| Crystal | Space group | System | Theory | Remark | Result |
|---|---|---|---|---|---|
| rutile GeO2 | - | F_O–N_O pair | HSE06 hybrid DFT | shallow levels aren't counted | lowest charge at which the defect is stable 0 e |
| hexagonal Hf-Ni-Ga compound Hf6NiGa2 | P-62m, hexagonal | V_Hf[0] defect, site 3g at 0.75 0 0.5, Hf-rich | r2SCAN meta-GGA | ends as Ni on Hf's site beside a vacancy of Ni | formation enthalpy 2.86 eV |
| orthorhombic strontium terbium aluminum selenide (Sr2TbAlSe5) | Cmc21, orthorhombic | Li_Sr defect, site 4a at 0 0.12 0 | DD-RSH-CAM | 4f levels left out | (1−/1+) CTL above the VBM 0.66 eV; (1−/1+) CTL below the CBM 2.24 eV |
| tetragonal calcium aluminum telluride (CaAl2Te4) | P4/nbm, tetragonal | - | r²SCAN+rVV10 | - | mean net atomic charge of Ca from Bader analysis 1.52 e; mean net atomic charge of Al from Bader analysis 1.99 e; mean net atomic charge of Te from Bader analysis -1.38 e |